Within DFT-PBEsol, In<sub>2</sub>SbGaAlAs<sub>5</sub> (Cm) (uniaxial [001] strain of +3%) is found to have a lowest zone-centre optic mode frequency (negative when imaginary) of 39.45 1/cm.

Within DFT-PBEsol, ScAu<sub>4</sub>Zn<sub>3</sub> (P4/mmm) is found to have a lowest zone-centre optic mode frequency (negative when imaginary) of 30.09 1/cm.

Within DFT-PBEsol, LaMoN<sub>3</sub> (Ama2) is found to have a lowest zone-centre optic mode frequency (negative when imaginary) of 69.58 1/cm.

Within DFT (r2SCAN), CoB (P6<sub>3</sub>/mmc) (lattice fixed to that of PtB) (remark: doubtful) is found to have a lowest zone-centre optic mode frequency (negative when imaginary) of -708.9 1/cm.

Within hybrid DFT (HSE06), ScAgTe<sub>2</sub> (P-42<sub>1</sub>m) is found to have a lowest zone-centre optic mode frequency (negative when imaginary) of 42.86 1/cm.

Within DFT-PBEsol, Ca2AuZn2 (Immm) is found to have a lowest zone-centre optic mode frequency (negative when imaginary) of 60.73 1/cm, an electron-phonon coupling strength λ of 0.368 and a 300 K electron mean free path of 7.303 nm.

Within MACE-MPA-0 (machine-learned potential), Cu3AlS4 (I-42m) is found to have a lowest zone-centre optic mode frequency (negative when imaginary) of 88.37 1/cm.

Within DFT (r2SCAN), Sc<sub>3</sub>NiCu<sub>2</sub> (Cmmm) (biaxially strained by -1.5% in the (001) plane) is found to have a lowest zone-centre optic mode frequency (negative when imaginary) of 53.58 1/cm.

Within HISS, Sr<sub>2</sub>Au<sub>3</sub>Pb (R-3m) (lattice fixed to that of Sr<sub>2</sub>Au<sub>3</sub>Ge) is found to have a lowest zone-centre optic mode frequency (negative when imaginary) of 46.19 1/cm.

Within PET-OMat-S (machine-learned potential), Sn<sub>7</sub>Ge (Cm) (P = 6 GPa) is found to have a lowest zone-centre optic mode frequency (negative when imaginary) of 14.31 1/cm.

Within hybrid DFT (HSE06), WRu<sub>2</sub>Ni (I4/mmm) is found to have a lowest zone-centre optic mode frequency (negative when imaginary) of 130.3 1/cm.

CoCuAl2 (Imm2) was studied in MACE-MPA-0 (machine-learned potential) (remark: doubtful: it relaxed to a cell whose proportions differ from the given one's by over 8%), where its lowest zone-centre optic mode frequency (negative when imaginary) equals 139.0 1/cm.